Simulation summary

Formula; Space group; Method; Remark; Result
GaN (gallium(III) nitride); -; DFT (PBEsol); -; "volume of the conventional unit cell 45.53 Å³; number of atoms in the cell 4"
TiCo₄Al₃; P4/mmm; PET-OMat-S (machine-learned potential); -; "volume of the conventional unit cell 96.00 Å³; number of formula units Z 1; volume per atom 12.00 Å³"
Li₂MgZnAs₂; P4̄m2; MACE-MPA-0 (machine-learned potential); -; "volume of the conventional unit cell 114.0 Å³; number of formula units Z 1"
Mn₇CuN₂; P4/mmm; DFT (PBEsol); doubtful: the cell isn't fully relaxed; volume of the conventional unit cell (Z = 1) 100.7 Å³
Pb₂ZnSnTe₄; P4mm; HSE06 hybrid DFT; -; "volume of the conventional unit cell 253.3 Å³; number of atoms in the cell 8; volume per atom 31.66 Å³"
In₃AlN₂As₂; C2; DFT-LDA; -; "volume of the conventional unit cell 304.1 Å³; number of formula units Z 2; volume per atom 19.01 Å³"
ZnTe; F-43m; PBE+D3(BJ); -; "volume of the conventional unit cell 225.7 Å³; number of atoms in the cell 8; volume per atom 28.21 Å³"
Ga3N2As; I-4m2; DFT-LDA; -; "volume of the conventional unit cell 171.7 Å³; number of formula units Z 2"
Pt3Rh; Pm-3m; HSE06 hybrid DFT; -; volume of the conventional unit cell (4 atoms) 58.80 Å³
MoPd₄; I4/m; SevenNet-l3i5 (machine-learned potential); -; "volume of the conventional unit cell 151.7 Å³; number of atoms in the cell 10"
MgScTiCSn; Pmmm; SevenNet-0 (machine-learned potential); -; "volume of the conventional unit cell 85.25 Å³; number of formula units Z 1"
Ba₃ZrSn₂O₉; Cmmm; MACE-MPA-0+D3(BJ) (machine-learned potential); -; volume of the conventional unit cell (30 atoms) 439.4 Å³
Ba₂Ca₂Cd₂AsPBi₂; Cm; SOGGA; -; "volume of the conventional unit cell 594.9 Å³; number of formula units Z 2"
CaTiPt₂Sn; I4̄m2; r2SCAN+SOC; -; "volume of the conventional unit cell 206.1 Å³; number of atoms in the cell 10"
Re₃S₃SeTe₂; Cm; r2SCAN+D3(BJ); -; "volume of the conventional unit cell 377.5 Å³; number of atoms in the cell 18"
Ta₂WC₂Te₂; P3̄m1; r2SCAN+rVV10; -; "volume of the conventional unit cell 115.6 Å³; number of formula units Z 1"
TaZrCN; P4/mmm; DFT (PBEsol); -; "volume of the conventional unit cell 45.44 Å³; number of formula units Z 1"
ordered HgS₀.₅Se₀.₅; P3m1; Stillinger-Weber (force field); -; volume of the conventional unit cell (16 atoms) 425.1 Å³
ScNiF₅; Cmcm; PBE+U; -; "volume of the conventional unit cell 396.2 Å³; number of formula units Z 4"
RbLuO₂; P6₃/mmc; DFT (PBEsol); -; volume of the conventional unit cell (Z = 2) 127.2 Å³
LaCuOSe (lanthanum copper oxyselenide); P4/nmm; DFT (PBEsol); -; "volume of the conventional unit cell (Z = 2) 139.4 Å³; volume per atom 17.42 Å³"
BaMgInGa₃; P3m1; DFT (PBEsol); -; "volume of the conventional unit cell 144.0 Å³; number of atoms in the cell 6"
YGa; Cmcm; vdW-DF3-opt2; -; "volume of the conventional unit cell 188.0 Å³; number of atoms in the cell 8"
La₃Re₅O₂₂; R3̄; r2SCAN0; -; volume of the conventional unit cell (hexagonal axes, 90 atoms) 1463 Å³